compound	symmetry	theory	result
monoclinic K3RuCl6	#14	r2SCAN+rVV10	volume of the conventional unit cell (20 atoms) 539.6 Å³
cubic NaLiSiF6	#216	DFT-PBE	volume of the conventional unit cell (Z = 4) 422.3 Å³
LaMgAg4Zn2	R-3m	DFT-r2SCAN	volume of the conventional unit cell (hexagonal axes) 475.9 Å³; number of formula units Z 3
SmAlSF4	P-42m	r2SCAN+rVV10	volume of the conventional unit cell 785.1 Å³; number of formula units Z 8
monoclinic Cu3Ag2In	#5	DFT-r2SCAN	volume of the conventional unit cell (Z = 2) 180.7 Å³
trigonal BaFePtO6	#163	DFT-PBEsol	volume of the conventional unit cell 253.1 Å³; number of formula units Z 2
Ba2ZrNbO6	Fm-3m	DFT (LDA)	volume of the conventional unit cell 555.7 Å³; number of formula units Z 4
CaSrSn2O6	P4/mmm	DFT (LDA)	volume of the conventional unit cell 127.9 Å³; number of formula units Z 1